First-principles data

PBEsol gives TaNb2Mo3 in P2/m a volume of the conventional unit cell (6 atoms) of 97.75 Å³.
r2SCAN gives TaMoAs2S4 in P2/m a volume of the unit cell (16 atoms) of 334.7 Å³.
r2SCAN predicts that Gd5Pb3 in P6_3/mcm has a unit cell volume (Z = 2) of 489.0 Å³.
SOGGA gives PtTe5 in P2/m a volume of the unit cell (6 atoms) of 164.8 Å³.
r²SCAN+rVV10 gives rubidium telluride in P-62m a volume of the conventional unit cell (9 atoms) of 406.4 Å³ and a volume per atom of 45.16 Å³.
PBEsol gives HZO in P-4m2 a cell volume V of 66.12 Å³ and a number of atoms in the cell of 6.
r²SCAN+SOC gives MoCu2 in P4/mmm a cell volume of 51.16 Å³ and a number of atoms in the cell of 3.
r²SCAN+rVV10 predicts that NaH2BS3O12 in C2 has a volume of the conventional unit cell (Z = 2) of 540.4 Å³ and a volume per atom of 14.22 Å³.
r2SCAN predicts that alpha-cesium lead chloride has a unit cell volume of 182.6 Å³ and a number of atoms in the cell of 5.
r2SCAN predicts that GaAl3P2Sb2 in P-4m2 has a volume of the unit cell of 196.2 Å³, a number of atoms in the cell of 8 and a volume per atom of 24.52 Å³.
PBEsol predicts that W2CoPt in Pmm2 has a conventional cell volume of 56.03 Å³, a number of formula units Z of 1 and a volume per atom of 14.01 Å³.
rVV10 predicts that HfZr2S2TeSe3 in Cm has a volume of the conventional unit cell of 469.7 Å³ and a number of atoms in the cell of 18.
MACE-MPA-0 (machine-learned potential) gives Mo6CoCu in Pm-3 a cell volume (8 atoms) of 119.4 Å³.
PBEsol predicts that SrCaMgP2 in Cmc2_1 has a cell volume V of 484.8 Å³ and a number of atoms in the cell of 20.
PBEsol gives hexagonal close-packed sodium a volume of the conventional unit cell (2 atoms) of 72.79 Å³ and a volume per atom of 36.40 Å³.
PBEsol gives TiRh2Al3 in Pm a volume of the unit cell (6 atoms) of 86.53 Å³.